DFT results

Tl$_2$Sr$_3$O$_6$ [Pbam, No. 55]
functional: r²SCAN
unit cell volume: 704.4 Å³
number of formula units Z: 4
volume per atom: 16.01 Å³

GaAl$_7$Sb$_7$As [Pmm2, No. 25]
functional: SevenNet-l3i5 (machine-learned potential)
volume of the conventional unit cell: 471.7 Å³
number of atoms in the cell: 16

SnBr$_2$ (tin dibromide) [C2/m, No. 12]
functional: r2SCAN+rVV10
unit cell volume: 561.8 Å³
number of formula units Z: 6
volume per atom: 31.21 Å³

V$_3$CrFe$_{10}$ [Amm2, No. 38]
functional: GGA-PBEsol
conventional cell volume: 314.7 Å³
number of atoms in the cell: 28
volume per atom: 11.24 Å³

ScAsO$_4$ (scandium orthoarsenate) [I$\bar{4}$, No. 82]
functional: GGA-PBEsol
cell volume: 268.3 Å³
number of atoms in the cell: 12

Ni2In2O7 [Fd-3m]
functional: r2SCAN+U
volume of the conventional unit cell (88 atoms): 883.5 Å³

Si$_3$H [P$\bar{3}$m1, No. 164]
functional: rev-vdW-DF2
volume of the unit cell: 144.8 Å³
number of formula units Z: 2

CaFe3O5 [Cmcm]
functional: r2SCAN+U
volume of the conventional unit cell: 385.6 Å³
number of formula units Z: 4

Cs$_2$RbSrSiS$_4$Br [P2$_1$/c, No. 14]
functional: r²SCAN
cell volume V (40 atoms): 1310 Å³
volume per atom: 32.75 Å³

ZnSnSb$_2$ (zinc tin antimonide) [I$\bar{4}$2d, No. 122]
functional: r2SCAN+rVV10
volume of the conventional unit cell: 497.8 Å³
number of formula units Z: 4
volume per atom: 31.11 Å³

Mg$_2$TaN$_3$ [Cmc2$_1$, No. 36]
functional: r²SCAN
volume of the unit cell: 316.3 Å³
number of formula units Z: 4
volume per atom: 13.18 Å³

BaPbHf$_2$O$_6$ [P4/mmm, No. 123]
functional: GGA-PBEsol
volume of the unit cell (Z = 1): 141.0 Å³

HfAgGe [I4/mmm, No. 139]
functional: GGA-PBEsol
cell volume: 210.7 Å³
number of formula units Z: 4
volume per atom: 17.56 Å³

KScTi$_2$O$_6$ [Amm2, No. 38]
functional: GGA-PBEsol
volume of the unit cell (Z = 2): 234.3 Å³

MoW$_2$Ru$_9$ [P$\bar{3}$m1, No. 164]
functional: r²SCAN
unit cell volume (12 atoms): 168.7 Å³

CsK$_3$H$_4$O$_4$ [P1, No. 1]
functional: GGA-PBEsol
remark: doubtful: it relaxed to a cell whose proportions differ from the given one's by over 8%
volume of the unit cell: 174.3 Å³
number of atoms in the cell: 12
volume per atom: 14.52 Å³

PbHgSeTe [R3m, No. 160]
functional: DFT-LDA
unit cell volume (hexagonal axes, Z = 3): 436.0 Å³

Tl$_2$CrF$_6$ [P$\bar{3}$m1, No. 164]
functional: r²SCAN
remark: doubtful: the run may have ended in a false, metastable or unconverged electronic or spin state
unit cell volume: 138.7 Å³
number of formula units Z: 1

CsSrCO$_3$F [P$\bar{6}$m2, No. 187]
functional: HSE
unit-cell volume: 125.0 Å³
number of formula units Z: 1

ZnSiCl$_6$ [R$\bar{3}$, No. 148]
functional: r2SCAN-L
volume of the conventional unit cell (hexagonal axes): 486.6 Å³
number of formula units Z: 3
volume per atom: 20.27 Å³

1T-silicon ditelluride [P$\bar{3}$m1, No. 164]
functional: r2SCAN+D4
unit-cell volume: 84.30 Å³
number of formula units Z: 1

PbSnS$_2$ [P2$_1$/m, No. 11]
functional: r2SCAN+rVV10
volume of the conventional unit cell: 404.8 Å³
number of formula units Z: 4
volume per atom: 25.30 Å³

PbSnSe3 [P4/mbm]
functional: GGA-PBEsol
cell volume V: 275.7 Å³
number of atoms in the cell: 10

Y$_2$Ni$_6$Al$_3$Tl [C2/m, No. 12]
functional: r²SCAN
volume of the conventional unit cell (24 atoms): 370.4 Å³

LaIr2Ge2 [I4/mmm]
functional: r²SCAN
conventional cell volume (10 atoms): 187.2 Å³
volume per atom: 18.72 Å³

Sc$_5$CuSe$_8$ [F$\bar{4}$3m, No. 216]
functional: PET-MAD-S 1.6 (machine-learned potential)
unit-cell volume (56 atoms): 1366 Å³

HfSn$_3$O$_8$ [P$\bar{4}$m2, No. 115]
functional: AM05
unit-cell volume: 135.9 Å³
number of atoms in the cell: 12
volume per atom: 11.32 Å³

BaPdInSn$_2$ [I4mm, No. 107]
functional: GGA-PBEsol
unit-cell volume: 264.0 Å³
number of formula units Z: 2
volume per atom: 26.40 Å³

BaAl4Se7 [C2/c]
functional: r²SCAN
unit cell volume (48 atoms): 1398 Å³

ilmenite CdTiO3 [R-3]
functional: r2SCANh
unit cell volume (hexagonal axes, 30 atoms): 351.6 Å³
volume per atom: 11.72 Å³

GaTi2SiN5 [P-1]
functional: r²SCAN
volume of the conventional unit cell: 379.1 Å³
number of atoms in the cell: 36

PrMn$_3$FeB [P6/mmm, No. 191]
functional: GGA-PBE
cell volume V: 165.8 Å³
number of formula units Z: 2